In₃GaP₄ (indium gallium phosphide) [P4̄3m], (1 1 0)-oriented surface, terminated by P over 2 In and, on the other side, terminated by InGaP₂ over P
functional: r2SCAN meta-GGA
average surface energy of the two slab faces: 0.73 J/m^2
mean tensile surface stress averaged over in-plane directions: 0.4 N/m

B2 YIn [Pm-3m], (100) surface, ending in Y over In and, on the other side, ending in In over Y
functional: r2SCAN meta-GGA
average surface energy of the two slab faces: 1.23 J/m^2
mean tensile surface stress averaged over in-plane directions: 0.8 N/m

CuPt₂S₄ (copper platinum sulfide) [P2/m], (0 1 0)-oriented surface, terminated by Pt over 2 S and, on the other side, terminated by Cu₂S₂ over Pt
functional: r2SCAN meta-GGA
average surface energy of the two slab faces: 0.83 J/m^2
mean tensile surface stress averaged over in-plane directions: -0.4 N/m

DyPtP [P-6m2], (10-11) surface, ending in Pt over Dy and, on the other side, ending in P over Dy
functional: r2SCAN meta-GGA
average surface energy of the two slab faces: 1.24 J/m^2
mean tensile surface stress averaged over in-plane directions: 0.5 N/m

Mg₂Ir₅SiB₂ [P4/mbm], (2 1 0)-oriented surface, terminated by 2 Ir over 2 B and, on the other side, terminated by Mg over Mg₂Ir₃Si
functional: r2SCAN meta-GGA
average surface energy of the two slab faces: 2.34 J/m^2
mean tensile surface stress averaged over in-plane directions: 1.3 N/m

Ag₂MgO₄ (silver magnesium oxide) [I4₁/a], (2 1 1)-oriented surface, terminated by O over MgO and, on the other side, terminated by a half-occupied layer of O over Ag
functional: r2SCAN meta-GGA
average surface energy of the two slab faces: 0.95 J/m^2
mean tensile surface stress averaged over in-plane directions: 0.1 N/m

A15 Nb₃Ge, (1 0 0)-oriented surface, terminated by Nb over Nb₂Ge and, on the other side, terminated by Nb₂Ge over Nb
functional: r2SCAN meta-GGA
average surface energy of the two slab faces: 2.18 J/m^2
mean tensile surface stress averaged over in-plane directions: 2.8 N/m

BaCu(SeO₃)₂ [Pmn2₁], (1 0 0)-oriented surface, terminated by Se over O and, on the other side, terminated by Cu over 2 O
functional: r2SCAN meta-GGA
average surface energy of the two slab faces: 0.47 J/m^2
energy of the lowest unoccupied surface state below the CBM: 0.56 eV
mean tensile surface stress averaged over in-plane directions: -0.1 N/m

V₄GeC₂As [P6̄m2], (0001)-oriented surface, terminated by As over V and, on the other side, terminated by V over C, V and Ge
functional: r2SCAN meta-GGA
average surface energy of the two slab faces: 1.97 J/m^2
mean tensile surface stress averaged over in-plane directions: 4.9 N/m

SrCaZnIn intermetallic [F4̄3m], (1 1 1)-oriented surface, terminated by Zn over Sr and, on the other side, terminated by Ca over In
functional: r2SCAN meta-GGA
average surface energy of the two slab faces: 0.65 J/m^2
mean tensile surface stress averaged over in-plane directions: 0.3 N/m

LaCu₂Ge₂ (lanthanum copper germanide) [I4/mmm], (1 0 1)-oriented surface, terminated by Cu over Ge and, on the other side, terminated by La over Cu
functional: r2SCAN meta-GGA
average surface energy of the two slab faces: 1.42 J/m^2
mean tensile surface stress averaged over in-plane directions: 0.8 N/m

Zr3Zn3N [Fd-3m], (100) surface, ending in Zr over 2 Zn and, on the other side, ending in 4 Zr over Zr
functional: r2SCAN meta-GGA
average surface energy of the two slab faces: 1.99 J/m^2
mean tensile surface stress averaged over in-plane directions: 1.5 N/m

cubic Laves phase NbCo₂, (1 1 0)-oriented surface, terminated by a half-occupied layer of Co over NbCo
functional: r2SCAN meta-GGA
average surface energy of the two slab faces: 2.79 J/m^2
mean tensile surface stress averaged over in-plane directions: 1.8 N/m

SrFeTeO₆ [C2], (1 1 1)-oriented surface, terminated by 0.5 O (out of 2 O) over 2 O and Fe and, on the other side, terminated by 1.5 O (out of 2 O) over Te
functional: r2SCAN meta-GGA
average surface energy of the two slab faces: 0.85 J/m^2
mean tensile surface stress averaged over in-plane directions: 0.7 N/m

ZnS (zinc sulfide) [P3m1], (101̄0)-oriented surface, terminated by ZnS (out of Zn₃S₃) over Zn₂S₂ and, on the other side, terminated by Zn₂S₂ (out of Zn₃S₃) over Zn₃S₃
functional: r2SCAN meta-GGA
average surface energy of the two slab faces: 0.79 J/m^2
energy of occupied surface states above the valence band maximum: 1.37 eV
energy of the lowest unoccupied surface state below the CBM: 0.72 eV
mean tensile surface stress averaged over in-plane directions: -0.2 N/m

Ta₂Si (tantalum silicide) [Pnma], (1 0 0)-oriented surface, terminated by Ta over Ta and, on the other side, terminated by Ta over 2 Si
functional: r2SCAN meta-GGA
average surface energy of the two slab faces: 3.11 J/m^2
mean tensile surface stress averaged over in-plane directions: 2.4 N/m